DFT results

Crystal  Space group  Theory  Atomisation energy per atom calculated with AFQMC [eV/atom]  Fraction of the cohesive energy due to electron correlation [%]
monoclinic O7 Sc2 Ti2  C2/m  AFQMC on cohesion (with the RPA's size correction)  6.83  36
AlNbO4  C2/m  AFQMC on cohesion (with the RPA's size correction)  6.63  38